According to HSE06, Ir_In in amorphous InGaZnO4 (remark: this method failed its lab check; a learned potential made the glass) has a site-to-site spread (1σ) of the (+2/+1) transition level above the valence band maximum of 0.26 eV and a site-to-site spread (1σ) of the (+1/0) transition level above the valence band maximum of 0.32 eV.